According to ensemble Monte Carlo (on r²SCAN's valleys corrected by HSE06, with an input set by hand), 3R-silver aluminate (bands: hse06, direction: fastest, kelvin: 300, field: 300, length: 50, deformation: 0.5) (remark: with an input chosen by hand) has a drift velocity of electrons at 300 kV/cm of 2.31 10⁷ cm/s, a mean energy of electrons at 300 kV/cm of 0.220 eV, a mean velocity of electrons over their first 50 nm at 300 kV/cm of 2.23 10⁷ cm/s and an electron mobility along the field by Monte Carlo of 310 cm²/(V s).